With PET-OMat-S (machine-learned potential), we obtain for μ-phase Ta$_7$Fe$_6$ an atomic volume of 14.6 Å3/atom.